DFT results

Q: What does r2SCAN+rVV10 give for orthorhombic rubidium potassium cadmium chloride (Rb2KCdCl5) [#71]?
A: The E_hull is 68 meV per atom, the cohesive energy of the solid is 3.14 eV per atom and the crystal density is 2.91 g/cm3.